Simulation summary

Formula & Symmetry & Method & Result \\
\hline
Ti$_2$Cu$_3$ & Cmcm, no. 63 & MACE-MPA-0 (machine-learned potential) & volume of the unit cell 279.5 Å³; number of atoms in the cell 20 \\
Zr$_4$RuN$_4$ & I4/m, no. 87 & PBEsol & volume of the unit cell (18 atoms) 224.6 Å³ \\
Sr$_2$PbNbO$_6$ & Fm-3m, no. 225 & PBEsol & volume of the unit cell 594.9 Å³; number of atoms in the cell 40 \\
Ca$_2$Ni$_6$P$_5$ & I4/mmm, no. 139 & PET-OMAD-S (machine-learned potential) & volume of the unit cell (26 atoms) 345.0 Å³; volume per atom 13.27 Å³ \\